Measured properties

| compound | Sommerfeld coefficient [×10⁻⁴ k_B/K per atom], lab-measured |
|---|---|
| Ni75Al25 (Pm-3m, Cu3Au type, zero field, fit with spin-fluctuation term) | 10.74 |
| Pd77.5Si16.5Cu6 (amorphous, metallic glass, fit over 1.8-3.6 K) | 1.46 |
| Zr75Rh25 (amorphous) | 6.1 |
| Zn52Mg32Ga16 (icosahedral quasicrystal (Bergman-type)) | 0.22 |
| Al55.0Li35.8Cu9.2 (icosahedral quasicrystal) | 0.382 |
| Hf26Nb25Ta25Zr24 (Im-3m) | 7.9 |
| Ni73.75Al26.25 (Pm-3m, Cu3Au type, zero field, fit with spin-fluctuation term) | 7.93 |
| Ni80P14B6 (amorphous, metallic glass) | 2.9 |
| Au51Al34Yb15 (icosahedral quasicrystal (Tsai-type)) | 7.8 |
| Mo40Ru40P20 (amorphous, metallic glass) | 3.4 |
| Al72.5Mn17.4Si10.1 (α) | 0.7 |
| Ce40La40Ru20 (amorphous, film, approximate, extrapolated from above 7 K) | 60 |
| Mg33.5Zn40Ga26.5 (Frank-Kasper-type icosahedral quasicrystal) | 1.09 |
| Zn40Mg39.5Ga20.5 (icosahedral quasicrystal (Bergman-type)) | 1.1 |
| Mg43.0Zn42.1Al14.9 (2/1 approximant) | 0.88 |
| Al55Li35.8Cu9.2 (quasicrystal) | 0.382 |